DFT results

According to HSE06 with spin–orbit coupling, holes in BaSn2O3 (Imma) has a thermopower at 300 K for a doping level of 1e+18 cm⁻³ of 472 μV K⁻¹, a thermopower at 300 K for a doping level of 1e+19 cm⁻³ of 279 μV K⁻¹, a thermopower at 300 K for a doping level of 1e+20 cm⁻³ of 120 μV K⁻¹ and a thermopower at 300 K for a doping level of 1e+21 cm⁻³ of 24 μV K⁻¹.
At the r2SCAN+rVV10 with HSE06 band edges level, the LaOCl(001)/Ge(110) heterojunction, lattice match 2 shows a valence band offset (LaOCl relative to Ge) of -3.26 eV and a conduction band offset (LaOCl relative to Ge) of 1.67 eV.
According to r2SCAN, LiAc2CuO2Se2 (P-4m2) has a theoretical band-gap energy of 2.2 eV.
According to r2SCAN+rVV10, I4/mcm W2B(001) on P-31m PbSb2O6(10-12) has a minimum distance across the interface d_min of 2.00 Å and an interface dipole (ID) of 0.93 eV.
At the r2SCAN with spin–orbit coupling level, holes in Ti2Pt2GaSb (I-42d) (remark: The undoped crystal's own electrons and holes change the coefficient by 10 μV/K or more up to 10¹⁸ per cm³ at 600 K and up to 10¹⁹ at 900 K, and the second set's often at heavier doping and lower temperature too. Those values hang on the gap, and on giving electrons and holes the same relaxation time. HSE06 gives these bands a gap of 1.34 eV) shows a thermopower at 900 K for a doping level of 1e+18 cm⁻³ of 9 μV K⁻¹, a thermopower at 900 K for a doping level of 1e+19 cm⁻³ of 424 μV K⁻¹, a thermopower at 900 K for a doping level of 1e+20 cm⁻³ of 359 μV K⁻¹ and a thermopower at 900 K for a doping level of 1e+21 cm⁻³ of 169 μV K⁻¹.
According to r2SCAN+rVV10 and r2SCAN, RbHoS2 (R-3m) has an electron polaron coupling constant α of 1.94, a polaron binding energy E_pol (electron) of 69 meV, a polaron mass for electrons of 0.78 m_e, a Fröhlich polaron coupling constant for holes of 2.32, a h⁺ polaron binding energy of 82 meV and a polaron mass for holes of 1.3 m_e.
At the r2SCAN level, Sc2MnCo3 (P63/mmc) shows a scandium electric field gradient (Vzz) of 0.49 ×10²¹ V/m², an asymmetry parameter η of the Sc EFG tensor of 0.00, a modulus of the scandium nuclear quadrupole coupling e²Qq/h of 2.63 MHz, a highest nuclear quadrupole resonance frequency of scandium of 0.563 MHz, a manganese electric field gradient (Vzz) of -5.60 ×10²¹ V/m² and an asymmetry parameter η of the Mn EFG tensor of 0.00.
At the r2SCAN+rVV10 level, Ba4AuS3 (Pmmm) shows a net spin magnetic moment including spin–orbit interaction of 0.22 μB per formula unit.